Simulation summary

Fe2PbO4 in No. 182 was studied in r2SCAN+U, where its site magnetic moment (max.) equals 3.60 μ_B, its saturation magnetisation μ_0M_s equals 0.00 T and its energetic preference for ferromagnetism over the lowest-lying alternative ordering equals -373.3 meV per magnetic atom.